Computed values

Task: estimate the SCAN result for rhombohedral CrB3 (R-3m) (on the lattice of VB3).
Answer: mean density of states in a window of roughly ±0.2 eV centred on EF 0.354 states/eV per atom

Q: What does HSE06 give for a hydrogen interstitial (H(i)) in cubic ordered Ga0.75Al0.25Sb (P-43m)?
A: The (+1/-1) thermodynamic transition level above the valence band edge is 0.55 eV and the (+1/-1) thermodynamic transition level below the conduction band edge is 0.52 eV.

Q: What does r2SCAN with HSE06 band edges give for a zinc vacancy defect (Vac(Zn)) in monoclinic ZnP2S6 (C2/c) (in the growth that favours it most) (remark: further charges may be stable)?
A: The formation energy E_f of the defect with charge +2 for a Fermi level at the top of the valence band is -0.43 eV, the formation energy E_f of the defect with charge +1 for a Fermi level at the top of the valence band is 0.76 eV, the formation energy E_f of the defect with charge 0 for a Fermi level at the top of the valence band is 1.01 eV and the formation energy E_f of the defect with charge -2 for a Fermi level at the top of the valence band is 3.46 eV.

Task: estimate the r2SCAN+rVV10 result for tetragonal Zr2Au3 (P4/nmm).
Answer: computed bandgap energy 0.0 eV